First-principles data

crystal & space group & theory & remark & result \\
\hline
CdO & P3m1 & PET-MAD-S 1.6 (machine-learned potential) & - & unit-cell volume 194.6 Å³; number of formula units Z 6 \\
HfTaCoSi$_{2}$ & I-4m2, #119 & DFT (LDA) & doubtful & unit-cell volume (10 atoms) 148.6 Å³; volume per atom 14.86 Å³ \\
UNi$_{2}$P$_{2}$ & P4/nmm, #129 & DFT-PBEsol & - & unit-cell volume 138.1 Å³; number of atoms in the cell 10; volume per atom 13.81 Å³ \\
3R-silver aluminate & - & SOGGA11 & - & unit-cell volume (hexagonal axes) 134.7 Å³; number of atoms in the cell 12 \\
wurtzite beryllium telluride & P6$_{3}$mc, #186 & DFT-PBE & - & unit-cell volume (4 atoms) 90.81 Å³ \\
AsScSe$_{2}$Te & R3m, #160 & PBE+D3(BJ) & - & unit-cell volume (hexagonal axes) 360.5 Å³; number of atoms in the cell 15 \\
IrRh5Sn8 & P-1 & DFT-r2SCAN & - & unit-cell volume (14 atoms) 280.2 Å³ \\
Pt$_{4}$GeSi & P-6m2, #187 & PET-MAD-S 1.6 (machine-learned potential) & doubtful: it relaxed to a cell whose proportions differ from the given one's by over 8% & unit-cell volume 89.48 Å³; number of formula units Z 1 \\
SnPbSeTe & C2, #5 & optB86b-vdW & - & unit-cell volume 497.6 Å³; number of formula units Z 4 \\
SnNb2O6 & C2/c & DFT-PBEsol & - & unit-cell volume (Z = 4) 463.8 Å³ \\
Hg$_{3}$STe$_{2}$ & C2, #5 & DFT-r2SCAN & - & unit-cell volume 370.2 Å³; number of formula units Z 2 \\
Sn$_{2}$GeO$_{6}$ & P4$_{2}$/mnm, #136 & r2SCAN+rVV10 & - & unit-cell volume (Z = 2) 199.3 Å³; volume per atom 11.07 Å³ \\
Fe2Rh & Cmmm & DFT-r2SCAN & - & unit-cell volume 154.3 Å³; number of atoms in the cell 12 \\
NiCuAg3 & Cm & DFT-r2SCAN & - & unit-cell volume 147.1 Å³; number of atoms in the cell 10 \\
MgNi & R-3m & optB86b-vdW & - & unit-cell volume (hexagonal axes, 18 atoms) 259.5 Å³; volume per atom 14.42 Å³ \\
TaCrMn & Imma & DFT-r2SCAN & - & unit-cell volume (12 atoms) 164.2 Å³ \\